Calculated properties

crystal	symmetry	theory	calculated energy band gap [eV]
AgBa₆O₂	R3̄, No. 148	hybrid DFT (HSE06)	0.00